Calculated properties

When Li$_2$TeO$_4$ (P4$_1$22) is calculated with DFT-r2SCAN, the unit cell volume (Z = 4) is 302.7 Å³ and the volume per atom is 10.81 Å³.
We ran PET-OMat-S (machine-learned potential) on MgHg$_4$Se$_2$Te$_3$ (Imm2) and found that its unit cell volume is 673.9 Å³ and its number of formula units Z is 2.
When AuBi (Fm-3m) is calculated with DFT-PBEsol, the cell volume V is 198.7 Å³ and the number of formula units Z is 4.
When CuW (P4/nmm) is calculated with DFT-PBE, the unit cell volume (Z = 2) is 57.60 Å³.
When Ga$_2$HgAs$_2$ (Cmmm) is calculated with PET-OMat-S (machine-learned potential), the unit cell volume is 220.7 Å³ and the number of formula units Z is 2.
When InGe$_6$Se$_8$ (R-3) is calculated with r2SCAN+rVV10, the volume of the unit cell (hexagonal axes, Z = 3) is 1135 Å³.
When AuPt$_4$ (R-3m) is calculated with DFT-r2SCAN, the unit cell volume (hexagonal axes, 15 atoms) is 235.5 Å³ and the volume per atom is 15.70 Å³.
When TcAl$_3$O$_6$ (P2/c) is calculated with DFT-r2SCAN, the unit cell volume (Z = 4) is 363.6 Å³.